Simulation summary

AlVO(BO3) (Pnma)
functional: PBEsol+DMFT at 600 K, paramagnetic
largest single-axis instantaneous local moment from dynamical mean-field theory: 3.01 μB
largest long-lived local moment along one axis in paramagnetic DMFT: 2.94 μB
paramagnetic DFT+DMFT gap: 3.0 eV